Simulation summary

r2SCAN+rVV10 predicts that Cs2Th2As3 [R-3m] has a unit cell volume (hexagonal axes, 21 atoms) of 834.3 Å³ and a volume per atom of 39.73 Å³.

SevenNet-0 (machine-learned potential) gives Zn2PbSe4 [I-42m] a unit cell volume (14 atoms) of 378.9 Å³.

r²SCAN gives BaCaPdSi3 [Fmmm] a unit cell volume (Z = 8) of 1131 Å³.

optB88-vdW gives AgSn [Cmcm] a unit cell volume of 181.7 Å³ and a number of atoms in the cell of 8.

PET-MAD-S 1.6 (machine-learned potential) predicts that HgCu2SbSe4 [I-42m] has a unit cell volume of 406.3 Å³ and a number of atoms in the cell of 16.

PBEsol gives PbSnS2 [R-3m] a unit cell volume (hexagonal axes) of 296.0 Å³ and a number of formula units Z of 3.

r²SCAN gives Fr6H2Br3F [Cm] a unit cell volume of 1006 Å³ and a number of atoms in the cell of 24.

AM05 predicts that Au2ZnSiSe2Te2 [C2] has a unit cell volume (16 atoms) of 408.5 Å³.

r²SCAN gives BaSr3In2O6Cl2 [P21] a unit cell volume of 499.8 Å³ and a number of formula units Z of 2.

r²SCAN predicts that HfMo4Sb4 [I4/m] has a unit cell volume (Z = 2) of 365.0 Å³.

r²SCAN predicts that LiPd2Sn [Fm-3m] has a unit cell volume of 249.3 Å³, a number of atoms in the cell of 16 and a volume per atom of 15.58 Å³.

PBE predicts that MnGe4Se2Te3 [I4mm] has a unit cell volume of 502.0 Å³ and a number of formula units Z of 2.